PBE run on CuNi7 (No. 225) finished: unit-cell volume (Z = 4) = 351.1 Å³, volume per atom = 10.97 Å³